DFT results

| Formula | Space group | Theory | Remark | Result |
|---|---|---|---|---|
| In2SeS2 | I41md | r²SCAN+rVV10 | - | vibrational entropy (50 K) 38.0 J/(mol K); vibrational entropy (100 K) 79.0 J/(mol K); vibrational entropy (200 K) 142.5 J/(mol K); vibrational entropy (298 K) 187.0 J/(mol K); vibrational entropy (600 K) 270.5 J/(mol K); vibrational entropy (1000 K) 333.5 J/(mol K) |
| Ag6TaF12 | R-3 | r2SCAN meta-GGA | - | vibrational entropy (50 K) 139 J/(mol K); vibrational entropy (100 K) 304 J/(mol K); vibrational entropy (200 K) 543 J/(mol K); vibrational entropy (298 K) 709 J/(mol K); vibrational entropy (600 K) 1022 J/(mol K); vibrational entropy (1000 K) 1260 J/(mol K) |
| Hf4Ru3Ir | I4/mmm | r2SCAN meta-GGA | - | energy above hull 28 meV/atom; cohesive energy 7.32 eV/atom; states at Fermi level 0.42 per eV per atom; unenhanced Sommerfeld coefficient 7.92 mJ/(mol K²); density 14.79 g/cm³; formation energy with spin-orbit coupling -0.893 eV/atom |
| La2AuSi | Amm2 | r2SCAN meta-GGA | - | energy above hull 36 meV/atom; cohesive energy 4.81 eV/atom; states at Fermi level 0.84 per eV per atom; unenhanced Sommerfeld coefficient 7.88 mJ/(mol K²); density 7.64 g/cm³; formation energy with spin-orbit coupling -0.837 eV/atom |
| CaHg2 | P6/mmm | r2SCAN meta-GGA | - | isochoric heat capacity (50 K) 45.6 J/(mol K); isochoric heat capacity (100 K) 63.9 J/(mol K); isochoric heat capacity (200 K) 71.7 J/(mol K); isochoric heat capacity (298 K) 73.5 J/(mol K); isochoric heat capacity (600 K) 74.4 J/(mol K); isochoric heat capacity (1000 K) 74.7 J/(mol K) |
| Bi3In5S12 | C2/m | r2SCAN meta-GGA | - | vibrational entropy (50 K) 108 J/(mol K); vibrational entropy (100 K) 264 J/(mol K); vibrational entropy (200 K) 522 J/(mol K); vibrational entropy (298 K) 702 J/(mol K); vibrational entropy (600 K) 1036 J/(mol K); vibrational entropy (1000 K) 1288 J/(mol K) |
| K4Pa3ZrTe8 | R-3m | r²SCAN+rVV10 | - | energy above hull 38 meV/atom; cohesive energy 4.30 eV/atom; states at Fermi level 0.49 per eV per atom; unenhanced Sommerfeld coefficient 18.4 mJ/(mol K²); density 5.93 g/cm³; formation energy with spin-orbit coupling -1.146 eV/atom |
| Rb2Cd(SeO3)2 | R-3m | r2SCAN meta-GGA | - | vibrational entropy (50 K) 43 J/(mol K); vibrational entropy (100 K) 120 J/(mol K); vibrational entropy (200 K) 235 J/(mol K); vibrational entropy (298 K) 320 J/(mol K); vibrational entropy (600 K) 490 J/(mol K); vibrational entropy (1000 K) 624 J/(mol K) |
| Sc2TaFe | P4mm | r2SCAN meta-GGA | - | energy above hull 127 meV/atom; cohesive energy 5.11 eV/atom; states at Fermi level 1.03 per eV per atom; unenhanced Sommerfeld coefficient 9.76 mJ/(mol K²); density 7.03 g/cm³; formation energy with spin-orbit coupling 0.056 eV/atom |
| Mo3Al3Co2 | Pmm2 | PBEsol+DMFT | - | electronic heat capacity coefficient γ 24.400 mJ/(mol K²) |
| U2As | P21/m | r2SCAN meta-GGA | - | energy above hull 135 meV/atom; cohesive energy 5.27 eV/atom; states at Fermi level 1.04 per eV per atom; unenhanced Sommerfeld coefficient 7.38 mJ/(mol K²); density 13.93 g/cm³; formation energy with spin-orbit coupling -0.640 eV/atom |
| Na3Sc(BO3)2 | P21/c | r2SCAN meta-GGA | - | isochoric heat capacity (50 K) 35 J/(mol K); isochoric heat capacity (100 K) 101 J/(mol K); isochoric heat capacity (200 K) 173 J/(mol K); isochoric heat capacity (298 K) 209 J/(mol K); isochoric heat capacity (600 K) 262 J/(mol K); isochoric heat capacity (1000 K) 283 J/(mol K) |
| Ta4Mo3Pt | Pmmm | r2SCAN meta-GGA | - | energy above hull 20 meV/atom; cohesive energy 7.13 eV/atom; states at Fermi level 0.50 per eV per atom; unenhanced Sommerfeld coefficient 9.52 mJ/(mol K²); density 15.07 g/cm³; formation energy with spin-orbit coupling -0.339 eV/atom |
| Se-Si glass (44 at.% Si, balance Se) | - | r²SCAN+rVV10 | a learned potential made the glass | vibrational entropy at 300 K 3.84 k_B per atom; zero-point energy 42.8 meV/atom |
| Sr2Rh3Ge | R-3m | r2SCAN meta-GGA | - | energy above hull 9 meV/atom; cohesive energy 4.49 eV/atom; states at Fermi level 0.49 per eV per atom; unenhanced Sommerfeld coefficient 6.84 mJ/(mol K²); density 8.11 g/cm³ |
| NiRhIrO6 | P-31c | r²SCAN+U | - | energy above hull 114 meV/atom; states at Fermi level 0.41 per eV per atom; unenhanced Sommerfeld coefficient 8.73 mJ/(mol K²); density 7.88 g/cm³; formation energy with spin-orbit coupling -0.918 eV/atom |